Computed values

When Na6Ge2Se7 [C2/c, no. 15] is calculated with r2SCAN+rVV10 shifted to the HSE06 gap, the RI at 589 nm (52° from the c axis) is 2.33, the b-axis refractive index at 589 nm is 2.36 and the refractive index for 589 nm light polarised at an angle of 37° to the a-axis is 2.41.
We ran r2SCAN+rVV10 shifted to the HSE06 gap on C16H17AlBrNS [P-1] and found that its refractive index at 589 nm for light polarized at 49° to b is 1.61, its refractive index for 589 nm light polarised at an angle of 18° to the a-axis is 1.91 and its RI at 589 nm (20° from the c axis) is 2.23.
When Tl2PbMo2O8 [R-3m, no. 166] is calculated with r2SCAN shifted to the HSE06 gap, the n(E ⊥ c) at 589 nm is 2.23 and the refractive index nc at 589 nm is 2.21.
We ran r2SCAN shifted to the HSE06 gap on BaPt4As6 [C2/c, no. 15] and found that its refractive index for 589 nm light polarised at an angle of 13° to the a-axis is 4.72, its b-axis refractive index at 589 nm is 5.13 and its RI at 589 nm (14° from the c axis) is 5.30.
When Pr2Ge2O7 [P1, no. 1] is calculated with r2SCAN shifted to the HSE06 gap, the refractive index at 589 nm for light polarized at 49° to b is 1.87, the RI at 589 nm (40° from the c axis) is 1.87 and the refractive index for 589 nm light polarised at an angle of 38° to the a-axis is 1.91.
When Tl3La2US6 [C2/m, no. 12] is calculated with r2SCAN+rVV10 shifted to the HSE06 gap, the refractive index at 589 nm for light polarized at 35° to b is 2.01, the refractive index for 589 nm light polarised at an angle of 35° to the a-axis is 2.44 and the refractive index at 589 nm approximately along c* is 2.70.
We ran r2SCAN shifted to the HSE06 gap on Th3AmO8 [R-3m, no. 166] and found that its n(E ⊥ c) at 589 nm is 2.13 and its refractive index nc at 589 nm is 2.16.
When LiSrSb [Pnma] is calculated with r2SCAN+rVV10 shifted to the HSE06 gap, the refractive index na at 589 nm is 3.61, the b-axis refractive index at 589 nm is 3.65 and the refractive index nc at 589 nm is 3.60.
When LiU2O6 [Pnn2, no. 34] is calculated with r2SCAN+U shifted to the HSE06 gap, the refractive index na at 589 nm is 2.14, the b-axis refractive index at 589 nm is 2.22 and the refractive index nc at 589 nm is 2.20.
We ran r2SCAN+rVV10 shifted to the HSE06 gap on KNaZrSe3 [C2/c, no. 15] and found that its refractive index for 589 nm light polarised at an angle of 27° to the a-axis is 2.36, its b-axis refractive index at 589 nm is 2.65 and its RI at 589 nm (13° from the c axis) is 2.73.
When TaOBr2 [C2/m, no. 12] is calculated with r2SCAN+rVV10 shifted to the HSE06 gap, the index of refraction for 589 nm light polarized perpendicular to the bc-plane is 2.27, the b-axis refractive index at 589 nm is 2.45 and the refractive index nc at 589 nm is 2.76.
We ran r2SCAN+rVV10 shifted to the HSE06 gap on ScIrCl6 [C2] and found that its n(589 nm, E ⊥ ab) is 2.02, its refractive index na at 589 nm is 2.12 and its b-axis refractive index at 589 nm is 2.12.
We ran r2SCAN shifted to the HSE06 gap on RaGa(BO3)F2 [P6_3/m, no. 176] and found that its n(E ⊥ c) at 589 nm is 1.69 and its refractive index nc at 589 nm is 1.64.
When C4H7K3O12P2 [P-1, no. 2] is calculated with r2SCAN+rVV10 shifted to the HSE06 gap, the refractive index for 589 nm light polarised at an angle of 43° to the a-axis is 1.47, the RI at 589 nm (43° from the c axis) is 1.55 and the RI at 589 nm (56° from the c axis) is 1.57.
When MgCoIO6 [P312, no. 149] is calculated with r2SCAN shifted to the HSE06 gap, the n(E ⊥ c) at 589 nm is 2.12 and the refractive index nc at 589 nm is 1.91.
When V6O7F5 [P1, no. 1] is calculated with r2SCAN+U shifted to the HSE06 gap, the RI at 589 nm (34° from the c axis) is 2.58, the refractive index for 589 nm light polarised at an angle of 31° to the a-axis is 2.74 and the refractive index at 589 nm for light polarized at 51° to b is 3.12.